Simulation summary

crystal	symmetry	method	result	experiment
Na₄FeO₂F₃	C2/m, no. 12	r²SCAN+U	mass density 3.44 g/cm^3; signed distance to the hull of all other phases (positive above) 43 meV/atom	-
InAl2As3	Imm2	r²SCAN+rVV10	mass density 4.48 g/cm^3; cohesive energy per atom 3.74 eV per atom	-
LuAu₂ intermetallic	I4/mmm, no. 139	DFT-r2SCAN	mass density 15.91 g/cm^3; signed distance to the hull of all other phases (positive above) -104 meV/atom; cohesive energy per atom 4.64 eV per atom; total density of states (TDOS) at EF 0.31 per eV per atom	-
Mn₂NiBe intermetallic	P4/mmm, no. 123	r²SCAN+rVV10	mass density 6.58 g/cm^3; cohesive energy per atom 4.11 eV per atom; total density of states (TDOS) at EF 0.45 per eV per atom	-
PtI2	R-3	r²SCAN+rVV10	mass density 6.69 g/cm^3; cohesive energy per atom 3.09 eV per atom	PtI2 (P21/c): density = 7.65 g/cm³; PtI2 (phase not stated): cohesive energy = 2.87 eV per atom (heats of formation)
CoCrO₃(PO₄)	P2₁, no. 4	r²SCAN+U	mass density 3.06 g/cm^3; signed distance to the hull of all other phases (positive above) 58 meV/atom	-
Na3Fe2O3(PO4)	P1	DFT-PBE	mass density 2.76 g/cm^3; signed distance to the hull of all other phases (positive above) 5 meV/atom; cohesive energy per atom 4.78 eV per atom	-
lutetium iridium antimonide Lu₅IrSb₂	I4/mcm, no. 140	DFT-r2SCAN	mass density 10.82 g/cm^3; signed distance to the hull of all other phases (positive above) 29 meV/atom; cohesive energy per atom 5.19 eV per atom; total density of states (TDOS) at EF 0.46 per eV per atom	-
double perovskite Sr₂CoFeO₆	Fm3̄m, no. 225	DFT-r2SCAN	mass density 5.78 g/cm^3; signed distance to the hull of all other phases (positive above) 40 meV/atom; cohesive energy per atom 5.12 eV per atom; total density of states (TDOS) at EF 0.32 per eV per atom	-
Cs2CrF6	Fm-3m	r²SCAN+U	mass density 3.99 g/cm^3	-
CsFe₂AsS	I4mm, no. 107	DFT-r2SCAN	mass density 5.04 g/cm^3; signed distance to the hull of all other phases (positive above) 6 meV/atom; cohesive energy per atom 3.79 eV per atom	-
C₃O₃N₃Cl₃	Cmcm, no. 63	r²SCAN+D4	mass density 2.00 g/cm^3; signed distance to the hull of all other phases (positive above) 313 meV/atom	-
niobium zirconium titanium nitride NbZr₂TiN₄	P4/mmm, no. 123	DFT-PBEsol	mass density 7.213 g/cm^3; avg. NN distance rNN 2.218 Å; lattice constant a 4.436 Å; lattice parameter c 4.436 Å; average nearest-neighbor distance at the 6-coordinate Nb site 2.218 Å	-
Sr₂AlH₄I₃	P2₁, no. 4	DFT-r2SCAN	mass density 3.49 g/cm^3; signed distance to the hull of all other phases (positive above) 33 meV/atom; cohesive energy per atom 3.03 eV per atom	-
cesium gadolinium beryllium telluride CsGdBeTe₃	Cmcm, no. 63	r²SCAN+rVV10	mass density 5.38 g/cm^3; signed distance to the hull of all other phases (positive above) 29 meV/atom; cohesive energy per atom 3.97 eV per atom	-
inverse perovskite Sr₃SbN	-	r²SCAN+rVV10	mass density 4.81 g/cm^3; signed distance to the hull of all other phases (positive above) -105 meV/atom; cohesive energy per atom 3.85 eV per atom	-
Lu₂Au₂In intermetallic	P4₂/mnm, no. 136	DFT-r2SCAN	mass density 12.91 g/cm^3; signed distance to the hull of all other phases (positive above) -14 meV/atom; cohesive energy per atom 4.45 eV per atom; total density of states (TDOS) at EF 0.49 per eV per atom	-
gadolinium ruthenium tin carbide GdRu₆SnC₂	Fm3̄m, no. 225	DFT-r2SCAN	mass density 10.87 g/cm^3; signed distance to the hull of all other phases (positive above) 115 meV/atom; cohesive energy per atom 6.09 eV per atom; total density of states (TDOS) at EF 0.46 per eV per atom	-
YAl₂ intermetallic	P6₃/mmc, no. 194	DFT-r2SCAN	mass density 3.91 g/cm^3; signed distance to the hull of all other phases (positive above) 16 meV/atom; cohesive energy per atom 4.33 eV per atom; total density of states (TDOS) at EF 0.60 per eV per atom	YAl2 (Fd-3m): density = 3.933 g/cm³ (X-ray density)
CaMg3F8	Pm-3m	DFT-PBEsol	mass density 3.374 g/cm^3; avg. NN distance rNN 2.181 Å; lattice constant a 5.071 Å; average bond length from Ca to its 8 closest atoms 2.265 Å; average bond length from Mg to its 8 closest atoms 2.174 Å	-
lithium magnesium aluminum silicide Li₄Mg₂AlSi	P4̄m2, no. 115	DFT-r2SCAN	mass density 1.59 g/cm^3; signed distance to the hull of all other phases (positive above) 38 meV/atom; cohesive energy per atom 2.42 eV per atom; total density of states (TDOS) at EF 0.18 per eV per atom	-
HfTa₂O₆F₂	Cm, no. 8	DFT-r2SCAN	mass density 8.11 g/cm^3; signed distance to the hull of all other phases (positive above) 10 meV/atom; cohesive energy per atom 7.14 eV per atom	-
thallium cadmium gallium telluride TlCd₂GaTe₄	I4̄2m, no. 121	DFT-r2SCAN	mass density 5.99 g/cm^3; signed distance to the hull of all other phases (positive above) 98 meV/atom; cohesive energy per atom 2.43 eV per atom	-
Rb2LiCuBr4	Fddd	DFT-PBE	mass density 3.53 g/cm^3; signed distance to the hull of all other phases (positive above) 18 meV/atom; cohesive energy per atom 2.86 eV per atom	-
strontium lutetium oxide SrLu₂O₄	Pnma, no. 62	DFT-PBEsol	mass density 8.70 g/cm^3	-
ScCrZrO5	Cmc21	DFT-PBE	mass density 4.29 g/cm^3; signed distance to the hull of all other phases (positive above) 68 meV/atom; cohesive energy per atom 6.70 eV per atom	-
rhenium telluride ReTe₂	P1̄, no. 2	r²SCAN+rVV10	mass density 9.47 g/cm^3; cohesive energy per atom 4.44 eV per atom	ReTe2 (orthorhombic, Pbca): density = 9.712 g/cm³ (calculated from lattice constants)
IrSeBr	C2/m	r²SCAN+D4	mass density 8.47 g/cm^3; signed distance to the hull of all other phases (positive above) 42 meV/atom	-
zirconium cobalt silicide ZrCo₃Si₂	P6/mmm, no. 191	DFT-r2SCAN	mass density 7.14 g/cm^3; cohesive energy per atom 5.45 eV per atom; total density of states (TDOS) at EF 0.45 per eV per atom	-
Sr₃LaCd₄ intermetallic	Im3̄m, no. 229	DFT-r2SCAN	mass density 5.52 g/cm^3; signed distance to the hull of all other phases (positive above) -6 meV/atom; cohesive energy per atom 2.06 eV per atom; total density of states (TDOS) at EF 0.58 per eV per atom	-
thorium manganese hydride ThMnH₃	P4/mmm, no. 123	DFT-r2SCAN	mass density 9.21 g/cm^3; cohesive energy per atom 3.42 eV per atom; total density of states (TDOS) at EF 0.476 per eV per atom	-
cesium potassium lead fluoride CsKPb₂F₆	Fm3̄m, no. 225	DFT-PBE	mass density 5.01 g/cm^3; signed distance to the hull of all other phases (positive above) 45 meV/atom; cohesive energy per atom 3.91 eV per atom	-